Q: What does MS2 give for orthorhombic BeHg3SeTe3 (#38)?
A: The conventional cell volume is 474.9 Å³ and the number of formula units Z is 2.

Task: estimate the GFN1-xTB (tight binding) result for hexagonal-diamond Ge (P63/mmc).
Answer: conventional cell volume 97.33 Å³, number of atoms in the cell 4 and volume per atom 24.33 Å³

Task: estimate the DFT (PBEsol) result for hexagonal W2CSi (#187).
Answer: conventional cell volume (Z = 1) 49.64 Å³

Q: What does DFT (r2SCAN) give for orthorhombic Ba2LaO3 (#71)?
A: The conventional cell volume (Z = 2) is 234.7 Å³.